Computed values

| formula | space group | method | electronic dielectric constant with a scissor shift to the HSE06 band gap | static permittivity εs (HSE06-corrected band gap) |
|---|---|---|---|---|
| SnZn2S4 | I-42m, #121 | PBEsol, with the gap widened to HSE06's | 5.5 | 8.6 |
| chalcopyrite BeGeAs2 | - | PBEsol, with the gap widened to HSE06's | 11.0 | 12.1 |